First-principles data

[DFT-HSE06] NbI3Br2 (C2/m): theoretical Eg^dir = 1.75 eV
[DFT-PBE] B4RhV3 (Pmmm): volume = 9.3 Å³/atom
[DFT-r2SCAN] cubic perovskite F3HgRb (Pm-3m) (remark: without LO-TO splitting): highest-frequency Γ mode without LO–TO splitting = 387 cm^-1
[DFT-PBEsol] GeSi2 (Imma), at 6 GPa: lowest zone-center optical phonon frequency (negative if imaginary) = 87.32 cm^-1
[vdW-DF-cx] Sc3PbSe4 (Pm-3m) (remark: doubtful: it includes the strain energy of another functional's geometry): enthalpy of mixing ΔH_mix from the Fm-3m end members ScSe and PbSe = 195.2 meV per atom
[PBEsol+DMFT at 600 K] CuF6Ni (R-3), double counting: following, kelvin: 600: spectral weight on magnetic ions normalised to the total at the poorer edge of the DMFT energy gap, assigned 0 if there is no gap or a broad band sets it = 33 %
[r²SCAN+rVV10] Ba3N3Re (P63/m): crystal density = 6.50 g cm⁻³, atomization energy per atom = 5.03 eV per atom, DOS(EF) = 0.57 per eV per atom
[DFT-r2SCAN] Ag2CrO4 (Pnma): r2SCAN-calculated ε_inf = 6.58